Simulation summary

At the PBE level, Os(0001), 25 °C, 100 Pa shows a min. ΔE<sub>ex</sub> with the 2nd layer of 0.00 eV and an activation energy for OH + H of 0.79 eV.